{"compound": "Al4CS4", "space_group": "I-4", "method": "r2SCAN", "total magnetic moment per formula unit [μB]": 0.00}
{"compound": "sodium tellurate(IV)", "space_group": "P21/c", "method": "r2SCAN", "total magnetic moment per formula unit [μB]": 0.00}